DFT results

Task: estimate the HSE06 result for PdNbNO (space group P4/nmm) (on the lattice of NbNiNO).
Answer: density of states within about 0.2 eV of the Fermi energy 0.160 states/eV per atom